{"formula": "orthorhombic TiAg2SeTe2", "sg": "Cmc21", "case": "at the lattice parameters of Ag2SnSeTe2", "xc": "PET-OMat-S (machine-learned potential)", "lowest zone-center optical phonon frequency (negative if imaginary) [cm^-1]": 22.24}
{"formula": "tetragonal SnAl2ZnN4", "sg": "I-42m", "xc": "r²SCAN", "lowest zone-center optical phonon frequency (negative if imaginary) [cm^-1]": 172.4, "ε_∞ (isotropic average)": 5.328, "mean long-wavelength refractive index": 2.308, "birefringence (n_e − n_o)": 0.007}
{"formula": "tetragonal Cu2YMg2", "sg": "I4/mmm", "xc": "r²SCAN", "lowest zone-center optical phonon frequency (negative if imaginary) [cm^-1]": 115.7}
{"formula": "tetragonal CuLa2LiO2S2", "sg": "P-4m2", "case": "under biaxial strain of +1.6% in the (100) plane, other dimensions fixed", "xc": "r2SCAN+D4", "lowest zone-center optical phonon frequency (negative if imaginary) [cm^-1]": 61.72, "ε_∞ (isotropic average)": 5.731, "mean long-wavelength refractive index": 2.394}